When Ga1 I5 Na4 (I4/m) is calculated with DFT (PBEsol), the volume of the conventional unit cell (Z = 2) is 661.3 Å³ and the volume per atom is 33.06 Å³.

When Hf1 Nb6 Ti1 (Cmmm) is calculated with HSE06 hybrid DFT, the volume of the conventional unit cell (16 atoms) is 291.4 Å³.